SnInF3 (0001) [R-3], against: Si / band alignment (HSE06, as a correction to r2SCAN+rVV10) / barrier for electrons from silicon by HSE06 1.83 eV / barrier for holes from silicon by HSE06 -0.24 eV / limiting barrier from silicon by HSE06 -0.24 eV